| formula | symmetry | method | remark | formation energy [eV/atom] |
|---|---|---|---|---|
| Pt4PdLa | #187 | r2SCAN | - | -0.81 |
| VMo | #221 | RPA@PBEsol | doubtful: it includes the strain energy of another functional's geometry | -0.10 |
| Zr3P4 | I-43d | PBEsol | - | -1.21 |
| PtPd9Mg2 | #123 | r2SCAN | - | -0.33 |